Calculated properties

Within r2SCAN with HSE06 band edges, H at an interstitial site (H_{i}) in Cu2MgTiS4 (I-42m) is found to have a transition level (+1/-1) above E_v of 1.30 eV and a transition level (+1/-1) below E_c of 0.64 eV.
MoTe4Br (P-1) was studied in r2SCAN+rVV10, where its 44 component of the elastic stiffness tensor in Voigt notation equals 8.9 GPa, its 55 component of the elastic stiffness tensor in Voigt notation equals 9.9 GPa, its 66 component of the elastic stiffness tensor in Voigt notation equals 10.6 GPa, its 14 component of the elastic stiffness tensor in Voigt notation equals -0.8 GPa, its 15 component of the elastic stiffness tensor in Voigt notation equals -0.2 GPa and its 16 component of the elastic stiffness tensor in Voigt notation equals -0.2 GPa.
Within r2SCAN meta-GGA, the Y4CON2 (101) surface (I4/mmm) (terminated by half a plane of YO, with YN beneath) is found to have an isotropic part of the surface stress tensor (positive for tension) of 0.5 N/m.
Cs2GaVCl6 (Fm-3m) was studied in r2SCAN+U+rVV10, where its mean atomic volume equals 28 Å³ per atom.
Within DFT (PBEsol), MgTaVO6 (Cm) (remark: doubtful) is found to have an electron band mass of 2.39 m₀.
Sr2LaAlO5 (Pbcm) was studied in r2SCAN meta-GGA, where its calculated E_g equals 4.5 eV.
Within r2SCAN+rVV10, NaMo3Tc3Te3Se3S2 (R3) is found to have a mean atomic volume of 22 Å³ per atom.
Ga4P2AsSb (P3m1) was studied in HSE06 hybrid DFT, where its lowest optical-branch frequency at the BZ center (negative for an imaginary mode) equals 44.89 1/cm.
Within r2SCAN+rVV10, RbIn5I6 (C2/m) is found to have a Rb-site V_zz of -0.58 ×10²¹ V/m², an EFG asymmetry parameter η at the Rb site of 0.35, a modulus of the rubidium nuclear quadrupole coupling e²Qq/h of 1.87 MHz and a highest pure quadrupole resonance frequency of rubidium of 0.955 MHz.
Within r2SCAN+rVV10, glassy Sn0.06Sb0.59Se0.35 (remark: a learned potential made the glass) is found to have a harmonic lattice specific heat C_V at 100 K of 0.188 J/g·K, a harmonic lattice specific heat C_V at 150 K of 0.211 J/g·K, a harmonic lattice specific heat C_V at 200 K of 0.220 J/g·K, a harmonic lattice specific heat C_V at 250 K of 0.225 J/g·K, a harmonic lattice specific heat C_V at 300 K of 0.228 J/g·K and a harmonic lattice specific heat C_V at 400 K of 0.230 J/g·K.
Within r2SCAN meta-GGA, Pt2FeAl (P4/mmm) is found to have a Pt-site μ_spin magnitude (incl. SOC) of 0.21 Bohr magnetons and a Fe-site μ_spin magnitude (incl. SOC) of 3.31 Bohr magnetons.
Within r2SCAN meta-GGA, In3BNSb3 (R3m) is found to have a D_calc of 6.046 g/cm^3, a nearest-neighbor distance averaged over all atoms of 2.389 Å, an a of 4.061 Å, a c-axis length of 42.37 Å and an average distance from the N site to its 4 nearest neighbors of 2.330 Å.
Within r2SCAN meta-GGA, CuInHfS3 (P2_1/m) is found to have a shear modulus μ of 22.7 GPa, an E of 57.6 GPa, a Poisson's ratio σ of 0.27, a D_calc of 5.70 g/cm^3, a hydrostatic bulk modulus of 38.2 GPa and a universal elastic anisotropy index of 1.5.
Within HSE06 hybrid DFT, Cs2AgRhCl6 (Fm-3m) is found to have a calculated minimum vertical band gap of 2.319 eV.
Ca4Ga3Si (Pmm2) was studied in r2SCAN meta-GGA, where its 11 component of the elastic stiffness tensor in Voigt notation equals 90.3 GPa, its 12 component of the elastic stiffness tensor in Voigt notation equals 25.5 GPa, its 13 component of the elastic stiffness tensor in Voigt notation equals 28.7 GPa, its 22 component of the elastic stiffness tensor in Voigt notation equals 62.3 GPa, its 23 component of the elastic stiffness tensor in Voigt notation equals 31.1 GPa and its 33 component of the elastic stiffness tensor in Voigt notation equals 77.4 GPa.
Within r2SCAN meta-GGA, Zr3SnO (Cmcm) is found to have a N(E_F) of 0.56 per eV per atom.
Li2NiAl8 (P4/mmm) was studied in r2SCAN meta-GGA, where its free-carrier plasma frequency equals 5.99 eV, its root-mean-square Fermi velocity equals 8.72 ×10⁵ m/s, its λ × ρ_0 equals 12.8 ×10⁻¹⁶ Ω m², its smallest principal plasma frequency equals 5.19 eV, its largest principal plasma frequency equals 6.35 eV and its resistivity–mean free path product along the best axis equals 11.7 ×10⁻¹⁶ Ω m².
Sc2Hf2Sn2N (I4/mmm) was studied in r2SCAN meta-GGA, where its Sn 5p electron count per atom (filled states) equals 3.2, its barycentre of the filled part of the Sn 5p band referenced to the Fermi energy equals -2.62 eV, its N 2p electron count per atom (filled states) equals 4.1 and its barycentre of the filled part of the N 2p band referenced to the Fermi energy equals -5.33 eV.
Within r2SCAN meta-GGA, ZrFeZn (Imma) is found to have a perceptual lightness L* of 78, a CIELAB a* of 0.00, a b* value of 3 and a chroma (C*_ab) of 3.
Within mTASK, Ga4AlSb5 (I-4) is found to have a harmonic mean of the directional hole effective masses of 0.113 m₀.
TaNbPd (P4/nmm) was studied in r2SCAN meta-GGA, where its average DOS within approximately ±0.4 eV of the Fermi level equals 0.736 states/eV per atom.
Within r2SCAN+rVV10, Cs2ZnP2Se6 (P-1) is found to have a Cs 5p electron count per atom (filled states) of 6.0, a VBM-referenced center of mass of the occupied Cs 5p partial DOS of -7.74 eV, a Zn 3d electron count per atom (filled states) of 10, a VBM-referenced center of mass of the occupied Zn 3d partial DOS of -6.38 eV, a P 3p electron count per atom (filled states) of 3.0 and a Se 4p electron count per atom (filled states) of 4.7.
Within r2SCAN meta-GGA, Fe4CoPt2Ga (P4/mmm) is found to have a shear modulus μ of 83 GPa and an E of 217 GPa.
Zr3Ti2Ni3 (P6_3/mcm) was studied in r2SCAN meta-GGA, where its Zr-site V_zz equals -4.78 ×10²¹ V/m², its EFG asymmetry parameter η at the Zr site equals 0.81, its modulus of the zirconium nuclear quadrupole coupling e²Qq/h equals 20.3 MHz, its highest pure quadrupole resonance frequency of zirconium equals 5.55 MHz, its Ti-site V_zz equals 5.14 ×10²¹ V/m² and its EFG asymmetry parameter η at the Ti site equals 0.00.
Sr2PtTiO6 (I4/m) was studied in r2SCAN + spin-orbit coupling, where its spin-orbit-induced spin splitting in the valence band equals 0.00 meV, its k-linear spin-splitting coefficient of the valence band equals 0.00 eV Å, its CB spin splitting equals 0.00 meV and its SOC-induced spin-splitting parameter α (conduction band) equals 0.00 eV Å.
Within r2SCAN meta-GGA, InTaTeO5(TeO3) (Pca21) is found to have a mean atomic volume of 13 Å³ per atom.
Ba4Bi3FeO12 (Im-3m) was studied in r2SCAN+U, where its mean atomic volume equals 15 Å³ per atom.
CaZnSeTe (R3m) was studied in GW (G0W0@r2SCAN), where its calculated minimum vertical band gap equals 1.461 eV.
Within r2SCAN meta-GGA, HfRh6SiP3 (P-6) is found to have an absorption cross section per particle volume (C_abs/V) for a small sphere immersed in water, 400 to 700 nm of 11 μm²/μm³ and an absorption cross section per particle volume (C_abs/V) for a small sphere immersed in water, 700 to 1350 nm of 4.5 μm²/μm³.
In2Ga2Al3P7 (R3m) was studied in HSE06 hybrid DFT, where its calculated minimum vertical band gap equals 1.943 eV.
Mn4Al13Si4 (F-43m) was studied in r2SCAN meta-GGA, where its free-carrier plasma frequency equals 1.76 eV, its root-mean-square Fermi velocity equals 2.78 ×10⁵ m/s, its λ × ρ_0 equals 51.3 ×10⁻¹⁶ Ω m² and its transport spin polarization P_t equals -11 %.
Within r2SCAN meta-GGA, Pd3CuAl4 (R3) is found to have a mean atomic volume of 14 Å³ per atom.